Computed values

Within r²SCAN+rVV10, IrSbSe4 [C2/m] is found to have an electron mass (along b) of 0.52 m_e, an electron mass (at 17° from the normal to the ab plane) of 0.63 m_e and an electron mass (at 17° from a) of 1.2 m_e.

Within r²SCAN+U, CaTi4O8 [C2/m] is found to have an electron mass (along b) of 1.2 m_e, an electron mass (at 6° from a) of 2.4 m_e and an electron mass (at 6° from the normal to the ab plane) of 4.6 m_e.

Within r²SCAN + spin-orbit coupling, Na4MgSi2Te6 [C2] is found to have a r2SCAN gap with the coupling of 2.06 eV.

Within DFT-r2SCAN, In6AlAs6Sb [R3m] is found to have a volume of 28.6 Å³/atom.

Within DFT-r2SCAN, Rh4IrAl5 [P4/mmm] is found to have a states at Fermi level with spin-orbit coupling of 0.22 per eV per atom and a cohesive energy with spin-orbit coupling of 5.67 eV/atom.

Mg2Cu3Zn [P63/mmc] was studied in DFT-r2SCAN, where its quadrupole coupling size (Cu) equals 25.3 MHz, its highest NQR line (Cu) equals 13.2 MHz, its field gradient Vzz (Zn) equals -4.74 ×10²¹ V/m², its field gradient's asymmetry (Zn) equals 0.00, its quadrupole coupling size (Zn) equals 14.0 MHz and its highest NQR line (Zn) equals 4.20 MHz.

Within r²SCAN+rVV10, Rb3LiPu2S6 [C2/m] is found to have a band centre from the valence band top (filled shells, S 3p) of -1.81 eV.

Na3Bi2SbSe6 [C2/m] was studied in DFT-r2SCAN, where its electronic permittivity by r2SCAN equals 9.72.